r2SCAN+rVV10 predicts that BaAsF in No. 63 has a shear modulus G of 26.6 GPa, an elastic modulus (E) of 67.8 GPa, a Poisson ratio (ν) of 0.27, a volumetric mass density of 5.42 g/cm³, a bulk modulus of 49.1 GPa and an A^U of 0.63.